How well do first-principles methods describe bcc Na?

Electron-phonon coupling
- calculated, PBEsol: 0.182
- calculated, r²SCAN: 0.163
- experiment: 0.16 (empirical, from tunnelling, Tc and specific heat)

C11
- calculated, revPBE: 7.9 GPa
- calculated, PBE: 8.68 GPa
- calculated, r²SCAN: 8.76 GPa
- calculated, LDA: 10.29 GPa
- calculated, AM05: 8.8 GPa
- calculated, r2SCAN+rVV10: 9 GPa
- calculated, BLYP: 8 GPa
- calculated, PBEsol+D3(BJ): 10.92 GPa
- calculated, r2SCAN+D4: 8.8 GPa
- calculated, PET-OMat-S (machine-learned potential): 8.94 GPa
- calculated, PBEsol: 8.81 GPa
- calculated, PBEsol+SOC: 8.89 GPa
- calculated, vdW-DF: 11.83 GPa
- calculated, revPBE+D3: 10.2 GPa
- experiment: 7.3 GPa (300 K)
- experiment: 7.59 GPa (single crystal, 298 K)
- experiment: 7.69 GPa (bcc, single crystal, 299 K, adiabatic)
- experiment: 7.39 GPa (bcc, single crystal)

Density
- calculated, PBEsol: 1.051 g/cm³
- calculated, r²SCAN: 1.01 g/cm³
- calculated, PBE: 1.031 g/cm³
- experiment: 970 kg/m³, or 0.97 g/cm³ (at STP)